Computed values

Calculations on Ni9Zn2Sn [P4/mmm, #123] with r2SCAN meta-GGA yield an energy above hull (E_hull) of 26 meV per atom, a cohesive energy E_c of 4.11 eV atom⁻¹, a density of states at the Fermi level of 0.67 per eV per atom, a band-structure Sommerfeld coefficient γ_band of 18.8 mJ/(mol K²), a density of 9.32 g/cm^3 and a formation energy per atom including spin-orbit coupling of -0.103 eV atom⁻¹.

With PBEsol+DMFT, we obtain for the TaMoFe4(10-10) surface [P-3m1, #164] (film thickness 4.0 Å) an electronic specific heat coefficient C_el/T of 74.94 mJ/(mol K²).

Calculations on amorphous W67B33 with r2SCAN meta-GGA (remark: a learned potential made the glass) yield a lattice vibrational entropy at 300 K of 3.28 k_B per atom and a zero-point vibrational energy (ZPVE) of 51.9 meV per atom.

Calculations on AcAg4Cd2 [I4/mmm, #139] with r2SCAN meta-GGA yield an energy above hull (E_hull) of 0.0 meV per atom, a cohesive energy E_c of 2.69 eV atom⁻¹, a density of states at the Fermi level of 0.47 per eV per atom, a band-structure Sommerfeld coefficient γ_band of 7.70 mJ/(mol K²), a density of 9.67 g/cm^3 and a formation energy per atom including spin-orbit coupling of -0.240 eV atom⁻¹.

With r2SCAN+rVV10, we obtain for CaLa2Te4 [I-42d] a vibrational entropy S_vib at T = 50 K of 52.5 J/(mol K), a vibrational entropy S_vib at T = 100 K of 136.5 J/(mol K), a vibrational entropy S_vib at T = 200 K of 245.7 J/(mol K), a vibrational entropy S_vib at T = 298 K of 313.6 J/(mol K), a vibrational entropy S_vib at T = 600 K of 434.0 J/(mol K) and a vibrational entropy S_vib at T = 1000 K of 522.9 J/(mol K).

With r2SCAN+rVV10, we obtain for amorphous Ta60Ba40 oxide (remark: a learned potential made the glass) a lattice vibrational entropy at 300 K of 2.93 k_B per atom and a zero-point vibrational energy (ZPVE) of 63.2 meV per atom.

With r2SCAN+U, we obtain for Tl2Nb6VCl18 [R-3, #148] a vibrational entropy S_vib at T = 50 K of 122 J/(mol K), a vibrational entropy S_vib at T = 100 K of 313 J/(mol K), a vibrational entropy S_vib at T = 200 K of 648 J/(mol K), a vibrational entropy S_vib at T = 298 K of 886 J/(mol K), a vibrational entropy S_vib at T = 600 K of 1336 J/(mol K) and a vibrational entropy S_vib at T = 1000 K of 1677 J/(mol K).

With r2SCAN meta-GGA, we obtain for Na14Cd2O9 [P-3] a constant-volume heat capacity (Cv, 50 K) of 95 J/(mol K), a constant-volume heat capacity (Cv, 100 K) of 280 J/(mol K), a constant-volume heat capacity (Cv, 200 K) of 480 J/(mol K), a constant-volume heat capacity (Cv, 298 K) of 550 J/(mol K), a constant-volume heat capacity (Cv, 600 K) of 602 J/(mol K) and a constant-volume heat capacity (Cv, 1000 K) of 615 J/(mol K).

With r2SCAN+rVV10, we obtain for Y8PtSb3Te4 [R-3m, #166] an energy above hull (E_hull) of 37 meV per atom, a cohesive energy E_c of 5.19 eV atom⁻¹, a density of states at the Fermi level of 0.36 per eV per atom, a band-structure Sommerfeld coefficient γ_band of 13.6 mJ/(mol K²), a density of 6.38 g/cm^3 and a formation energy per atom including spin-orbit coupling of -1.484 eV atom⁻¹.

Calculations on Nb3Ni3C [Fd-3m] with r2SCAN meta-GGA yield a constant-volume heat capacity (Cv, 50 K) of 38.5 J/(mol K), a constant-volume heat capacity (Cv, 100 K) of 94.5 J/(mol K), a constant-volume heat capacity (Cv, 200 K) of 137.2 J/(mol K), a constant-volume heat capacity (Cv, 298 K) of 153.3 J/(mol K), a constant-volume heat capacity (Cv, 600 K) of 168.0 J/(mol K) and a constant-volume heat capacity (Cv, 1000 K) of 172.2 J/(mol K).

Calculations on Co2AgAl [Fmmm] with PBEsol+DMFT yield an electronic specific heat coefficient C_el/T of 71.00 mJ/(mol K²).

With PBEsol+DMFT, we obtain for Pd3NiSn2Sb6 [R-3] an electronic specific heat coefficient C_el/T of 8.51 mJ/(mol K²).